First-principles data

## LiGeTaO5 (C2/c)
PBEsol results
lowest ω_opt(Γ) (< 0 if imaginary): -42.25 1/cm
mean high-frequency relative permittivity: 4.169
long-wavelength index of refraction (isotropic average): 2.042

## Ag2CoSiO4 (I-42m)
r²SCAN results
lowest ω_opt(Γ) (< 0 if imaginary): 29.30 1/cm

## YAlO2S (P4mm)
r²SCAN results
lowest ω_opt(Γ) (< 0 if imaginary): 207.9 1/cm

## TlScF6 (R-3), +2.4% [0001] uniaxial strain
r²SCAN results
lowest ω_opt(Γ) (< 0 if imaginary): 102.1 1/cm
mean high-frequency relative permittivity: 2.469
long-wavelength index of refraction (isotropic average): 1.571
linear birefringence (e-ray index minus o-ray index): 0.046

## Sc6O (P-31m)
PBEsol results
lowest ω_opt(Γ) (< 0 if imaginary): 152.7 1/cm
300 K lattice-scattering resistivity in the basal plane: 98.78 μΩ-cm
300 K lattice-scattering resistivity along c: 30.14 μΩ-cm
electron-phonon mass enhancement parameter λ: 0.442
electron mean free path λ (300 K): 2.191 nm

## Ta8AlGaGe2 (P422), +2.4% biaxial strain in the (001) plane, other dimensions held
PET-OMAD-S (machine-learned potential) results
lowest ω_opt(Γ) (< 0 if imaginary): 82.69 1/cm

## Y2La2ON3 (Pm)
r²SCAN results
lowest ω_opt(Γ) (< 0 if imaginary): 102.0 1/cm

## NbTaAl (Imma), keeping the NbWAl lattice
PET-OMat-S (machine-learned potential) results
lowest ω_opt(Γ) (< 0 if imaginary): 40.72 1/cm

## Co2AlSi (P4/mmm)
SevenNet-0 (machine-learned potential) results
lowest ω_opt(Γ) (< 0 if imaginary): 127.9 1/cm

## Hg6Se5Te (P3m1)
r²SCAN results
lowest ω_opt(Γ) (< 0 if imaginary): 14.36 1/cm

## Pb3SnO (Pm-3m), keeping the Ca3SnO lattice
LDA results
lowest ω_opt(Γ) (< 0 if imaginary): 47.30 1/cm

## CaIrRuGe2 (I-4m2)
optB88-vdW results
lowest ω_opt(Γ) (< 0 if imaginary): 113.3 1/cm